Simulation summary

Compound & Space group & Functional & Remark & Result \\
\hline
Mn$_{5}$Au$_{3}$ & P4/mmm & DFT-PBEsol & not the ground state & volume of the conventional unit cell 117.8 Å³; number of atoms in the cell 8 \\
AgMoO$_{3}$F & P2$_{1}$/m & DFT (r2SCAN) & - & volume of the conventional unit cell (Z = 2) 169.2 Å³ \\
BaFe$_{2}$ZrO$_{6}$ & R3 & DFT-PBEsol & - & volume of the conventional unit cell (hexagonal axes) 360.3 Å³; number of formula units Z 3 \\
InGa$_{4}$P$_{4}$Sb & R3m & DFT-PBEsol & - & volume of the conventional unit cell (hexagonal axes) 677.0 Å³; number of formula units Z 3 \\
Cs$_{2}$SeBr$_{3}$I$_{3}$ & R3m & DFT-PBE & - & volume of the conventional unit cell (hexagonal axes) 1154 Å³; number of formula units Z 3 \\
Sc2InAlO6 & R3 & DFT-PBE & - & volume of the conventional unit cell (hexagonal axes) 338.9 Å³; number of formula units Z 3; volume per atom 11.30 Å³ \\
Pd$_{4}$Au$_{2}$Ag$_{3}$ & C2/m & DFT-PBEsol & - & volume of the conventional unit cell (18 atoms) 282.8 Å³ \\
Cs$_{2}$Rb$_{3}$LiF$_{6}$ & C2 & DFT (LDA) & - & volume of the conventional unit cell 473.9 Å³; number of atoms in the cell 24; volume per atom 19.74 Å³ \\
W$_{3}$MoSi$_{2}$ & Fmm2 & DFT-PBEsol & - & volume of the conventional unit cell 343.5 Å³; number of formula units Z 4 \\
CaMgSe$_{2}$ & Cmcm & hybrid DFT (HSE06) & - & volume of the conventional unit cell (16 atoms) 408.8 Å³; volume per atom 25.55 Å³ \\
Sc$_{4}$MgRh$_{2}$Pd & R-3m & DFT (r2SCAN) & - & volume of the conventional unit cell (hexagonal axes) 432.2 Å³; number of atoms in the cell 24; volume per atom 18.01 Å³ \\
SrZrO$_{3}$ & P4mm & MACE-MPA-0 (machine-learned potential) & - & volume of the conventional unit cell 74.53 Å³; number of formula units Z 1 \\
ScO$_{2}$ & C2/m & GAM & - & volume of the conventional unit cell 131.6 Å³; number of atoms in the cell 12; volume per atom 10.96 Å³ \\
Li3Zn & Fm-3m & rMS-RPBEl & - & volume of the conventional unit cell 272.9 Å³; number of atoms in the cell 16 \\
W2MoReTe8 & Pm & PBE+D3(BJ) & - & volume of the conventional unit cell 295.2 Å³; number of formula units Z 1 \\
SnGe$_{5}$Si$_{5}$C & Cm & DFT-PBEsol & - & volume of the conventional unit cell 488.3 Å³; number of atoms in the cell 24 \\